1. SnSiO4 (space group P-42_1m): r2SCAN unit cell volume (12 atoms) 117.8 Å³, volume per atom 9.814 Å³
2. SnZn4KAs2 (space group R-3m): r2SCAN cell volume V (hexagonal axes, 24 atoms) 547.9 Å³, volume per atom 22.83 Å³
3. Co5FeB2 (space group P2_1): PBEsol conventional cell volume 145.1 Å³, number of atoms in the cell 16
4. CeKIO6 (space group P312): r2SCAN+rVV10 unit cell volume (9 atoms) 153.1 Å³
5. CdZn2O3 (space group P3m1): PBE unit-cell volume 163.4 Å³, number of atoms in the cell 12, volume per atom 13.62 Å³
6. Ni2Ru2GeSi3 (space group Pm): PW91 cell volume V 108.3 Å³, number of formula units Z 1
7. Nb5TiC4 (space group C2/m): r2SCAN unit cell volume 257.2 Å³, number of formula units Z 2
8. Rh3V2Nb (space group P4/mmm): PBEsol conventional cell volume (Z = 1) 83.34 Å³